Calculations on a (112) slab of orthorhombic HgMg2As2 in Ibca with r²SCAN (remark: perhaps lowered by a distortion) yield a specific surface energy of 0.58 J m⁻².

Calculations on a (100) slab of tetragonal BZrN2Cl in I-4m2 (5.9 Å slab) with PBEsol yield a specific surface energy of 0.77 J m⁻².

With r²SCAN, we obtain for a (01-18) slab of rhombohedral Al2Mg2B6O in R-3m a specific surface energy of 2.03 J m⁻².

With r²SCAN, we obtain for a (111) slab of orthorhombic Cr6Ti5HfGe6 in Amm2 a specific surface energy of 1.90 J m⁻².

With r²SCAN, we obtain for a (114) slab of tetragonal Ni2ErP2 in I4/mmm (nonmagnetic calculation) a specific surface energy of 1.33 J m⁻².

Calculations on the (100) surface of Fe4As5Te3 in P1 with r²SCAN (remark: may be polar) yield a specific surface energy of 0.66 J m⁻².

With r2SCAN+rVV10, we obtain for a (0001) slab of CdI2-type VI2 a specific surface energy of 0.12 J m⁻².

With r2SCAN+D3(BJ)-ATM, we obtain for the (110) surface of ScHfAg in Pnma (8.5 Å film) a specific surface energy of 1.81 J m⁻².

Calculations on a (111) slab of L12 Al3Zr in Pm-3m (9.4 Å slab) with EAM (force field) yield a specific surface energy of 0.94 J m⁻².

Calculations on a (0001) slab of rhombohedral InScTe2 in R-3m with r2SCAN+rVV10 yield a specific surface energy of 0.28 J m⁻².

Calculations on a (100) slab of monoclinic C12H8N4S4Zn in C2/c (S-terminated, with CH beneath) with r2SCAN+rVV10 yield a specific surface energy of 0.11 J m⁻².

With r2SCAN+U+rVV10, we obtain for a (110) slab of Magnéli phase V6O11 a specific surface energy of 1.25 J m⁻².

With r²SCAN, we obtain for the (112) surface of CoPtSi in Pnma a specific surface energy of 1.62 J m⁻².

Calculations on a (001) slab of monoclinic Zn2Zr4O in C2/m with r²SCAN yield a specific surface energy of 1.81 J m⁻².

With r2SCAN+rVV10, we obtain for a (112) slab of scheelite ZrGeO4 a specific surface energy of 1.70 J m⁻².

Calculations on a (110) slab of orthorhombic CoWZr in Imma with r²SCAN yield a specific surface energy of 2.65 J m⁻².

Calculations on a (010) slab of monoclinic GaWSrO5 in C2/c (9.1 Å slab) with HISS (remark: doubtful: it includes the strain energy of another functional's geometry) yield a specific surface energy of 0.54 J m⁻².

With r2SCAN+rVV10, we obtain for a (100) slab of tetragonal WTa8 in I4/mmm a specific surface energy of 3.00 J m⁻².

Calculations on a (110) slab of tetragonal Pt4V in I4/m (4.3 Å slab) with r²SCAN yield a specific surface energy of 2.36 J m⁻².

With r2SCAN+rVV10, we obtain for a (100) slab of orthorhombic Ta2SrSe4 in Pbcm (remark: perhaps lowered by a distortion) a specific surface energy of 0.81 J m⁻².

With r²SCAN, we obtain for a (210) slab of orthorhombic NiTiGe in Pnma (nonmagnetic calculation) a specific surface energy of 1.88 J m⁻².

With HSE06, we obtain for a (100) slab of tetragonal AgMgSr in P4/nmm (4.5 Å slab) (remark: doubtful: it includes the strain energy of another functional's geometry) a specific surface energy of 0.58 J m⁻².